Calculated properties

Ti2NiSi2 (space group P4/mbm); hybrid DFT (HSE06); unit-cell volume: 136.2 Å³; number of atoms in the cell: 10; volume per atom: 13.62 Å³
Rb2ThCl6 (space group P-3m1); r2SCAN+rVV10; unit-cell volume (Z = 1): 276.4 Å³
Cs2CoCrSe4 (space group Fddd); r2SCAN+rVV10; unit-cell volume (Z = 8): 2038 Å³
TcBr2 (space group C2/m); r2SCAN+rVV10; unit-cell volume (Z = 4): 323.0 Å³
cristobalite-type BPO4 (space group I-4); DFT (PBEsol); unit-cell volume: 127.9 Å³; number of atoms in the cell: 12
MgV4GaC2 (space group P-6m2); DFT (PBEsol); unit-cell volume (8 atoms): 98.28 Å³
Hg4B6O13 (space group I-43m); DFT (r2SCAN); unit-cell volume: 491.7 Å³; number of atoms in the cell: 46; volume per atom: 10.69 Å³
L10 FeNi; SCAN; unit-cell volume (Z = 1): 21.92 Å³
Cd2HgSe3 (space group Imm2); GAM; unit-cell volume (Z = 2): 384.6 Å³
Ga4AlN4Sb (space group Imm2); hybrid DFT (HSE06); unit-cell volume: 269.8 Å³; number of formula units Z: 2
Sr2Ir2GaSi (space group P4mm); DFT (r2SCAN); unit-cell volume: 139.7 Å³; number of atoms in the cell: 6; volume per atom: 23.29 Å³
Cs2HgSn3Se8 (space group P212121); optB88-vdW; unit-cell volume: 1900 Å³; number of formula units Z: 4
Ru3Co2NiAl6 (space group P-3m1); SevenNet-0 (machine-learned potential); unit-cell volume: 152.4 Å³; number of formula units Z: 1; volume per atom: 12.70 Å³
GdCo2B2 (space group I4/mmm); DFT (PBEsol); unit-cell volume (10 atoms): 116.5 Å³
SrYNiSe3 (space group C2/m); DFT (r2SCAN); unit-cell volume (Z = 4): 583.4 Å³
SD-Li2PNO2; DFT (r2SCAN); unit-cell volume (24 atoms): 228.1 Å³